DFT (PBE) run on ScInO3 [#12] finished: unit cell volume = 262.3 Å³, number of atoms in the cell = 20
r2SCAN meta-GGA run on NbZrTi2Ge2Si6 [#21] finished: unit cell volume (Z = 2) = 365.5 Å³